With r2SCAN, we obtain for hexagonal Zn7V3O19SH3 (P63mc) an average Bader volume per Zn atom of 8.7 Å3, an average Bader volume per V atom of 7.4 Å3, an average Bader volume per H atom of 2.4 Å3, an average Bader volume per S atom of 3.6 Å3 and an average Bader volume per O atom of 14.1 Å3.
Calculations on tetragonal Pt4Nb9Ge (I4/mcm) with r2SCAN yield an average Bader volume per Nb atom of 15.5 Å3, an average Bader volume per Pt atom of 19.9 Å3 and an average Bader volume per Ge atom of 18.3 Å3.
With r2SCAN, we obtain for orthorhombic Zr2CaTeO8 (Cmmm) an average Bader volume per Ca atom of 11.2 Å3, an average Bader volume per Zr atom of 10.5 Å3, an average Bader volume per Te atom of 8.4 Å3 and an average Bader volume per O atom of 14.2 Å3.
Calculations on monoclinic BiLa2H3 (C2/m) with r2SCAN yield an average Bader volume per La atom of 22.5 Å3, an average Bader volume per Bi atom of 42.7 Å3 and an average Bader volume per H atom of 9.5 Å3.
With r2SCAN+rVV10, we obtain for tetragonal In4NaI5 (I4/m) an average Bader volume per Na atom of 10.5 Å3, an average Bader volume per In atom of 32.3 Å3 and an average Bader volume per I atom of 50.5 Å3.
Calculations on hexagonal Ir2La2Te (P63/mmc) with r2SCAN+rVV10 yield an average Bader volume per La atom of 22.3 Å3, an average Bader volume per Ir atom of 24.1 Å3 and an average Bader volume per Te atom of 43.9 Å3.
Calculations on cubic Nb2Sn2O7 (Fd-3m) with r2SCAN yield an average Bader volume per Sn atom of 18.4 Å3, an average Bader volume per Nb atom of 9.1 Å3 and an average Bader volume per O atom of 13.5 Å3.
Calculations on CrFeSi2 (P21) with r2SCAN yield an average Bader volume per Cr atom of 9.9 Å3, an average Bader volume per Fe atom of 11.4 Å3 and an average Bader volume per Si atom of 12.5 Å3.
Calculations on tetragonal BiAlLa14 (P4/mmm) with r2SCAN yield an average Bader volume per La atom of 33.8 Å3, an average Bader volume per Al atom of 38.2 Å3 and an average Bader volume per Bi atom of 44.1 Å3.
With r2SCAN+rVV10, we obtain for monoclinic C16H16N2O4S (P21) an average Bader volume per C atom of 10.0 Å3, an average Bader volume per H atom of 5.9 Å3, an average Bader volume per O atom of 16.9 Å3, an average Bader volume per N atom of 10.3 Å3 and an average Bader volume per S atom of 16.8 Å3.
With r2SCAN+rVV10, we obtain for monoclinic GaCs3As2 (P21/c) an average Bader volume per Cs atom of 41.0 Å3, an average Bader volume per Ga atom of 20.7 Å3 and an average Bader volume per As atom of 45.2 Å3.
With r2SCAN, we obtain for cubic PtRhAs (F-43m) an average Bader volume per Rh atom of 16.2 Å3, an average Bader volume per Pt atom of 19.2 Å3 and an average Bader volume per As atom of 13.0 Å3.
Calculations on rhombohedral YbFrS2 (R-3m) with r2SCAN+rVV10 yield an average Bader volume per Fr atom of 37.6 Å3, an average Bader volume per Yb atom of 14.7 Å3 and an average Bader volume per S atom of 31.3 Å3.
Calculations on triclinic C18H24N2O10S2 (P-1) with r2SCAN+rVV10 yield an average Bader volume per C atom of 9.3 Å3, an average Bader volume per H atom of 4.6 Å3, an average Bader volume per O atom of 17.3 Å3, an average Bader volume per N atom of 12.7 Å3 and an average Bader volume per S atom of 4.9 Å3.
Calculations on tetragonal Ga5Rh4Ni (P4/mmm) with r2SCAN yield an average Bader volume per Ni atom of 12.1 Å3, an average Bader volume per Rh atom of 16.3 Å3 and an average Bader volume per Ga atom of 11.0 Å3.
Calculations on Ni2IrPdAl4 (R-3m) with r2SCAN yield an average Bader volume per Ni atom of 15.4 Å3, an average Bader volume per Ir atom of 27.5 Å3, an average Bader volume per Pd atom of 23.1 Å3 and an average Bader volume per Al atom of 5.5 Å3.